Simulation summary

| Crystal | Symmetry | Theory | Remark | Result |
|---|---|---|---|---|
| orthorhombic CsCu2NbS4 (cesium copper niobium sulfide) | P2221 | r2SCAN+rVV10 | - | net magnetic moment 0.00 μB per formula unit |
| tetragonal intermetallic CrMnCo4Al2 | P4/mmm | PBEsol | another spin order may be lower | net magnetic moment 7.00 μB/formula unit |
| BaMgGe4 | P6/mmm | r2SCAN | - | total magnetic moment per formula unit 0.00 Bohr magnetons |
| triclinic CuC10N2H6Br6 | P-1 | r2SCAN+rVV10 | - | total spin moment 1.0 μB/formula unit |
| monoclinic Hf2TiVO8 (hafnium titanium vanadium oxide) | Cm | mBJ | another spin order may be lower | magnetic moment 1.00 μB/formula unit |
| orthorhombic BaGdGe2 (barium gadolinium germanide) | Cmcm | HSE06 | another spin order may be lower | net magnetic moment 7.89 μB/formula unit |
| hexagonal La6PtSb2 (lanthanum platinum antimonide) | P-62m | r2SCAN+rVV10 | - | magnetic moment 0.89 μB/formula unit |
| orthorhombic BaZrP2 (barium zirconium phosphide) | Pmmn | r2SCAN | - | magnetic moment 0.00 μB per formula unit |